We ran r²SCAN on TmNi3Ga2 [No. 191] and found that its L* (CIELAB colour) is 82, its color coordinate a* is -1, its CIE 1976 b* coordinate is 14 and its C* is 14.

We ran r²SCAN on the (011) surface of Na2BiSbO6 [Pnn2] (remark: may be polar) and found that its surface energy is 0.8 J/m2.

When Zr4CoP [No. 124] is calculated with r²SCAN, the free-carrier plasma energy without interband screening is 2.74 eV, the smallest eigenvalue of the unscreened plasma frequency tensor is 2.32 eV, the lowest volume plasmon energy E_p is 17.63 eV, the Q_LSP (−ε′/ε″) at 633 nm is 0.02, the solar-weighted absorptance of an optically thick sample is 40 % and the daylight transmission at 10 nm thickness is 22 %.

We ran r²SCAN on Sr3CaSO3 [No. 221] and found that its computed energy gap is 3.2 eV.

We ran r²SCAN on Ba2Mn2PuN6 [No. 166] and found that its D(E_F) is 0.12 per eV per atom.

When the (010) surface of lutetium pyrosilicate [No. 14] (10.6 Å film) is calculated with vdW-DF2 (remark: doubtful: it includes the strain energy of another functional's geometry), the surface energy is 1.1 J/m2.

When Tl2Pu3TeO12 [No. 2] is calculated with r2SCAN+U, the 5f orbital population per Pu atom (occupied states) is 4.8, the occupied Pu 5f band center relative to the valence band maximum is -1.96 eV, the 5s orbital population per Te atom (occupied states) is 0.7, the occupied Te 5s band center relative to the valence band maximum is -9.39 eV, the 5p orbital population per Te atom (occupied states) is 1.2 and the occupied Te 5p band center relative to the valence band maximum is -5.52 eV.

When ScTiAu2 [No. 25] (3 + 3 superlattice) is calculated with PBEsol+DMFT, the largest paramagnetic-state d-shell local moment at long times is 0.625 μB, the maximum instantaneous local moment of a d shell is 1.754 μB and the quasiparticle mass enhancement is 1.429.

We ran r²SCAN on Sc2TiZn [No. 123] and found that its magnitude of C_Q(Ti) is 0.254 MHz, its highest ν_NQR(Ti) is 0.054 MHz, its electric field gradient V_zz at Zn is -2.61 ×10²¹ V/m², its EFG asymmetry (Zn) is 0.00, its magnitude of C_Q(Zn) is 7.69 MHz and its highest ν_NQR(Zn) is 2.31 MHz.

When the O vacancy (V_O) in bridgmanite (magnesium metasilicate) [No. 62] (site 8d at 0.2 0.55 0.7) is calculated with DD-RSH-CAM, the (2-/-) charge transition level above the VBM is 8.21 eV and the (2-/-) charge transition level below the CBM is 1.67 eV.

When Cs4AgAuSb2 [No. 12] is calculated with r2SCAN+rVV10, the conduction-band effective mass is 0.47 m_e.

We ran GGA-PBEsol on P incorporated on the C sublattice (P_C) (site 4 of 6) in Ta4NbV3C8 [No. 25] (1 in 16) and found that its electronic DOS in a window of about ±0.4 eV centered on the Fermi energy is 0.407 states/eV per atom.

When an InP(100)/Ba2ZnO3(001) stack, fit 2 is calculated with r2SCAN+rVV10, the shortest nearest-neighbor distance across the interface is 1.66 Å.

We ran r²SCAN on Sc4CSeS2 [No. 10] and found that its electric field gradient V_zz at C is -0.31 ×10²¹ V/m², its EFG asymmetry (C) is 0.23, its electric field gradient V_zz at Se is 3.78 ×10²¹ V/m² and its EFG asymmetry (Se) is 0.72.

When Sn2ZnO3 [P21/m] is calculated with GGA-PBEsol, the directionally averaged hole effective mass (harmonic mean) is 1.324 m_e.

We ran r2SCAN + spin-orbit coupling on indium oxide [No. 148] and found that its r2SCAN gap with SOC is 1.81 eV. As measured, In2O3 (cubic, Ia-3) has a band gap of 2.8 eV (direct).

We ran r²SCAN on Ca8PdSn2 [C2/m] and found that its rigidity modulus is 17.8 GPa, its E-modulus is 44.5 GPa, its ν is 0.25, its theoretical density is 3.20 g/cc, its bulk modulus −V(∂P/∂V) is 28.5 GPa and its universal elastic anisotropy index is 1.3.

When BiInSeS2 [No. 11] is calculated with r2SCAN+rVV10, the 6s orbital population per Bi atom (occupied states) is 1.9, the occupied Bi 6s band center relative to the valence band maximum is -9.96 eV, the 6p orbital population per Bi atom (occupied states) is 2.2, the 5s orbital population per In atom (occupied states) is 1.0, the occupied In 5s band center relative to the valence band maximum is -5.89 eV and the 5p orbital population per In atom (occupied states) is 1.5.

We ran r2SCAN+rVV10 on the Y2Si2O7(111)/Pd(001) interface (remark: this method failed a lab check: a work of adhesion's change between two substrates) and found that its interfacial cleavage energy is 1.02 J/m2, its metal–substrate work of adhesion W_a (not exceeding 2σ_metal) is 1.02 J/m2 and its contact angle is 121 °.

When a random solid solution of MgSi0.5Ge0.5N2 [No. 33] is calculated with r²SCAN, the average first-neighbour Si–N interatomic distance is 1.76 Å and the average first-neighbour Ge–N interatomic distance is 1.85 Å.

When Ba2LaCoO6 [Fm-3m] (+2% biaxial strain in the (001) plane, other dimensions held) is calculated with PBEsol+DMFT, the largest paramagnetic-state d-shell local moment at long times is 1.977 μB and the maximum instantaneous local moment of a d shell is 2.333 μB.

We ran r2SCAN+rVV10 shifted to the HSE06 gap on AgUI6 [No. 162] and found that its n_⊥c (λ = 589 nm) is 2.62 and its index of refraction for c-polarized light (589 nm) is 2.29.

We ran r2SCAN+U on Fe14O15 [No. 2] and found that its 3d orbital population per Fe atom (occupied states) is 6.1, its occupied Fe 3d band center relative to the valence band maximum is -3.84 eV, its 2p orbital population per O atom (occupied states) is 5.2 and its occupied O 2p band center relative to the valence band maximum is -4.20 eV.

When Ce2BeSiC [No. 11] is calculated with r²SCAN, the 5d orbital population per Ce atom (occupied states) is 2.1, the 4f orbital population per Ce atom (occupied states) is 1.0, the cerium 4f band centre (filled states only, Fermi level at zero) is -0.49 eV, the 3p orbital population per Si atom (occupied states) is 2.9, the silicon 3p band centre (filled states only, Fermi level at zero) is -1.83 eV and the 2p orbital population per C atom (occupied states) is 3.1.

When LaFeTeO6 [No. 163] is calculated with r2SCAN+U, the energy above the convex hull is 0.0 meV/atom, the theoretical density is 5.67 g/cc and the formation energy E_f calculated with spin–orbit coupling (SOC) is -2.189 eV per atom.

We ran r2SCAN+rVV10 on Ba2Cu [No. 139] and found that its D(E_F) is 0.73 per eV per atom.

When CeRu2B2 [No. 70] is calculated with r²SCAN, the magnitude of C_Q(B) is 1.03 MHz and the highest ν_NQR(B) is 0.563 MHz.

We ran r2SCAN with HSE06 band edges on Cu incorporated on the Be sublattice (Cu_Be) in BeCN2 [No. 122] (in equilibrium with the phases into which the crystal would decompose) and found that its energy of formation for net charge +1 with the electron chemical potential at the VBM is 1.29 eV, its energy of formation for net charge 0 with the electron chemical potential at the VBM is 1.97 eV and its energy of formation for net charge -1 with the electron chemical potential at the VBM is 4.26 eV.

When SnSi9 [No. 82] is calculated with r²SCAN, the mean atomic volume is 21 Å^3/atom.

We ran GW (G0W0@r2SCAN) on sillenite Bi12GeO20 and found that its computed smallest direct gap is 4.17 eV, its spectral weight of the quasiparticle peak at the VBM is 0.76, its quasiparticle weight at the conduction band minimum is 0.82, its computed band-gap energy (incl. SOC) is 3.49 eV and its computed smallest same-k valence-to-conduction gap with SOC is 3.76 eV. In the lab, Bi12GeO20 (I23) shows an optical gap of 3.0 eV (approximate absorption edge).

When Y substituting for Zr in ZrNiCuSi2 [I-4m2] (1 in 5) is calculated with GGA-PBEsol, the ΔE_sub is -0.1 eV.

When FeSc2SnO6 [P1] is calculated with r2SCAN+U, the separation of the two highest valence bands in the VBM spin channel is 1.21 eV.